[r2SCAN] La3Sn7 in Cmmm, orthorhombic (remark: without LO-TO splitting): maximum zone-center phonon frequency (no LO-TO splitting) = 152 cm-1
[r2SCAN] 6H-perovskite Ba3Ir2O9Ti (remark: without LO-TO splitting): maximum zone-center phonon frequency (no LO-TO splitting) = 755 cm-1
[WC] Cl2Mg, freestanding sheet, -0.5% biaxial strain in its plane (remark: without LO-TO splitting): maximum zone-center phonon frequency (no LO-TO splitting) = 413 cm-1
[PET-OMAD-S+D3(BJ) (machine-learned potential)] Ga2In2STe3 in P3m1, trigonal (remark: without LO-TO splitting): maximum zone-center phonon frequency (no LO-TO splitting) = 286 cm-1
[vdW-DF-C09] Pb2Se3S in Fmm2 (remark: without LO-TO splitting): maximum zone-center phonon frequency (no LO-TO splitting) = 338 cm-1
[r2SCAN] BaSb2O6 in P4/mmm, -1% biaxial strain in the (001) plane (remark: without LO-TO splitting): maximum zone-center phonon frequency (no LO-TO splitting) = 926 cm-1
[r2SCAN] LaAg(SO4)2 in P-3m1 (remark: has imaginary modes; without LO-TO splitting): maximum zone-center phonon frequency (no LO-TO splitting) = 1111 cm-1
[PBEsol] N3OTaY2 in Immm, orthorhombic (remark: without LO-TO splitting): maximum zone-center phonon frequency (no LO-TO splitting) = 777 cm-1
[SevenNet-l3i5 (machine-learned potential)] ordered Si0.5Ge0.125Sn0.375 in Cm, monoclinic, -3% uniaxial strain along [100], other dimensions held (remark: without LO-TO splitting): maximum zone-center phonon frequency (no LO-TO splitting) = 435 cm-1
[r2SCAN+rVV10] Ca4Se3S in P4/mmm (remark: without LO-TO splitting): maximum zone-center phonon frequency (no LO-TO splitting) = 269 cm-1
[PBEsol] LaLuAg2Cu2Zn6 in Imm2, -1.6% biaxial strain in the (010) plane (remark: without LO-TO splitting): maximum zone-center phonon frequency (no LO-TO splitting) = 259 cm-1
[PBEsol] BrCs2F5KMo in I4mm, tetragonal, +3% biaxial strain in the (001) plane, other dimensions held (remark: without LO-TO splitting): maximum zone-center phonon frequency (no LO-TO splitting) = 465 cm-1
[HISS] HgKPRb in P63mc, hexagonal (remark: without LO-TO splitting): maximum zone-center phonon frequency (no LO-TO splitting) = 139 cm-1
[PET-OMAD-S (machine-learned potential)] InLaLi4 in Cmmm, orthorhombic (remark: without LO-TO splitting): maximum zone-center phonon frequency (no LO-TO splitting) = 405 cm-1
[r2SCAN+D3(BJ)] CCl6Ga4O in R3m, rhombohedral (remark: without LO-TO splitting): maximum zone-center phonon frequency (no LO-TO splitting) = 2198 cm-1
[PBEsol] Ge2V in I4/mmm, tetragonal, +3.6% shear strain between [001] and [110] (remark: without LO-TO splitting): maximum zone-center phonon frequency (no LO-TO splitting) = 254 cm-1